Computed values

At the r²SCAN level, monoclinic Y2V4Ga3C3 (space group C2/c) shows a Js of 0.044 T and a DOS spin polarization at EF of 11 %. According to r²SCAN, monoclinic CaAg2AlF8 (space group P2/m) has a Js of 0.069 T.